According to HISS+SOC, Cd5ZnTe2S2Se2 [Cm] (remark: doubtful: it includes the strain energy of another functional's geometry) has an energy of mixing from Cd5ZnS4Se2 and Cd5ZnTe4Se2 in the Cm structure of 26.29 meV/atom.